Formula, Symmetry, Theory, Remark, Result
Fe₂NaK₃O₈, "P-3m1, trigonal", r²SCAN+U and HSE06, -, strongest infrared line 849 cm-1; strongest infrared line's intensity 2150 km/mol; total infrared intensity 4485 km/mol; highest polar longitudinal frequency 966 cm-1
La₅Sb₃Br, "P6₃/mcm, hexagonal", PBEsol + SOC, -, electron phonon coupling lambda 0.26; three lowest branches share of lambda 6 %; superconducting temperature 0.00 K; superconducting temperature anisotropic 0.00 K; Sommerfeld coefficient with phonon enhancement 15 mJ/(K² mol of formula units); states of both spins at Fermi level 0.55 per eV per atom
SnGaNaO₄, "I-4, tetragonal", LDA, doubtful: it relaxed to a cell whose proportions differ from the given one's by over 8%, calculated band gap 2.24 eV
epsilon-InNi, "P6/mmm, hexagonal", r2SCAN, -, mean phonon frequency (Ni) 185 cm-1; mean phonon frequency (In) 123 cm-1